Computed values

orthorhombic VCu2RbS4 (space group Ama2) by r2SCAN + spin-orbit coupling => energy separation of the spin-split valence bands 0.00 meV, VB spin-splitting coefficient α 0.07 eV Å, spin splitting ΔCB 7 meV
cubic InCu4La (space group F-43m) by r2SCAN + spin-orbit coupling => energy separation of the spin-split valence bands 36 meV, spin splitting ΔCB 0.00 meV